With r2SCAN, we obtain for antifluorite dirhodium phosphide a resistivity ρ at 300 K of 3.9 μΩ·cm.
Calculations on amorphous Si87Ba13 oxynitride with 55% N with r²SCAN+rVV10 (remark: a learned potential made the glass) yield a mass density of 3.26 g/cc.
Calculations on NbNi4Zn3 (R-3m) with r2SCAN yield a niobium 4d density of states at the Fermi energy per eV per niobium atom of 1.27, a nickel 3d density of states at the Fermi energy per eV per nickel atom of 0.67 and a zinc 3d density of states at the Fermi energy per eV per zinc atom of 0.013.
Calculations on BaPd2Ge3 (Cmcm) with r2SCAN yield a Ge 4p electron count per atom (filled states) of 2.9 and a centre of gravity of the occupied Ge 4p states with respect to the Fermi energy of -2.83 eV.
With r2SCAN, we obtain for CaMgSnO4 (Imma) (remark: without LO-TO splitting) a top zone-centre optical mode of 658 cm⁻¹.
With r²SCAN+U+rVV10, we obtain for CoInO2(TeO3) (P21/c) an enthalpy of formation of -1.36 eV atom⁻¹.
Calculations on Ca2ZnMoO6 (R3) (at 300 kelvin) with r2SCAN yield an a-axis lattice thermal conductivity of 3.0 W m-1 K-1, a phonon thermal conductivity along b of 3.0 W m-1 K-1 and a c-axis lattice thermal conductivity of 2.8 W m-1 K-1.
Calculations on CaLa2BiO6 (R3) with r2SCAN yield an electron density-of-states effective mass of 15 mₑ, a conduction band effective density of states N_c at 300 K of 1.5e+21 per cm³, an energy separation to the next conduction band of the same spin of 3.33 eV, an effective mass (holes) of 13 mₑ, a valence-band density-of-states effective mass of 13 mₑ and an effective density of states in the valence band at 300 K of 1.2e+21 per cm³.
With LDA, we obtain for a (100)-oriented Sc5AsSe5 surface (C2/m) (thickness t = 11.4 Å) a mean density of states in a window of roughly ±0.2 eV centred on E_F of 0.561 states/eV per atom.
With r2SCAN, we obtain for BaSrSnGe (Amm2) an atomic volume of 34.3 Å3/atom.
Calculations on Y3MnAlS7 (P63) with r2SCAN yield an electron density-of-states effective mass of 3.0 mₑ, a conduction band effective density of states N_c at 300 K of 1.3e+20 per cm³, an energy separation to the next conduction band of the same spin of 0.01 eV, an effective mass (holes) of 2.7 mₑ, a valence-band density-of-states effective mass of 4.2 mₑ and an effective density of states in the valence band at 300 K of 2.2e+20 per cm³.
Calculations on Cs2AgSb (Cmcm) with r²SCAN+rVV10 yield a Sb 5p electron count per atom (filled states) of 4.5 and a band center ε_5p − E_VBM of occupied Sb states of -0.87 eV.